First-principles data

Tb2Pd2Sn (P4/mbm) by r²SCAN => unit cell volume 219.1 Å³, number of atoms in the cell 10, volume per atom 21.91 Å³
AlGa3P2AsSb (Pmm2) by GFN1-xTB (tight binding) => unit cell volume (8 atoms) 189.7 Å³
Sr2Ag3AuAl6 (P-6m2) by r²SCAN => unit cell volume (12 atoms) 240.9 Å³, volume per atom 20.07 Å³
Ga6PAs5 (P-4m2) by r²SCAN => unit cell volume 267.7 Å³, number of formula units Z 1
NaAg2TaTe4 (I-42m) by r2SCAN+rVV10 => unit cell volume (Z = 2) 484.2 Å³, volume per atom 30.26 Å³
CaBeF4 (I41/a) by SevenNet-0 (machine-learned potential) => unit cell volume 269.6 Å³, number of formula units Z 4, volume per atom 11.23 Å³
sodium nitrite (NaNO2) (Imm2) by LDA => unit cell volume (8 atoms) 96.35 Å³
Os4ZnAl6Si (P2_1) by r²SCAN => unit cell volume (Z = 2) 327.1 Å³
beta-tin nitride (P6_3/m) by PBE => unit cell volume (Z = 2) 240.2 Å³
Ag4In3Sb (Cmmm) by PET-OMat-S (machine-learned potential) => unit cell volume (Z = 2) 379.0 Å³, volume per atom 23.69 Å³
SbSO3F (P2_1/m) by WC => unit cell volume (12 atoms) 206.1 Å³
ZrNiAs (Pnma) by r²SCAN => unit cell volume (Z = 4) 183.7 Å³
BaMn6CoO12 (R-3) by PBE+U => unit cell volume (hexagonal axes) 645.6 Å³, number of formula units Z 3
Ba2Li2HfS5 (C2/m) by PET-OMat-S+D3(BJ) (machine-learned potential) => unit cell volume 450.0 Å³, number of formula units Z 2
ScAlP2 (P3m1) by r²SCAN => unit cell volume (4 atoms) 80.84 Å³
Pt5Cu (Amm2) by EAM (force field) => unit cell volume 173.3 Å³, number of formula units Z 2, volume per atom 14.44 Å³
CdHg2Se3 (Imm2) by Stillinger-Weber (force field) => unit cell volume (Z = 2) 335.9 Å³, volume per atom 27.99 Å³
Ba2AlBiO6 (Fm-3m) by HSE06 => unit cell volume 531.4 Å³, number of atoms in the cell 40
IrCoNi4Al6 (I4mm) by HSE06 => unit cell volume (24 atoms) 287.2 Å³, volume per atom 11.97 Å³
KNbSe3 (Pm-3m) by SCAN => unit cell volume (5 atoms) 131.7 Å³, volume per atom 26.33 Å³
Mn2GaGe (I4mm) by r²SCAN => unit cell volume 125.6 Å³, number of atoms in the cell 8
ZrPdSn (F-43m) by PET-MAD-S 1.6 (machine-learned potential) => unit cell volume (Z = 4) 256.5 Å³, volume per atom 21.37 Å³
La2Au4AgGa (R-3m) by PBE => unit cell volume (hexagonal axes, 24 atoms) 548.4 Å³
NbTiS4 (Pmn21) by r²SCAN => unit cell volume 233.4 Å³, number of formula units Z 2, volume per atom 19.45 Å³